DFT results

compound & symmetry & method & formation energy [eV/atom] \\
\hline
MgCd2O6 & C2/m, monoclinic & r2SCANh & -1.0 \\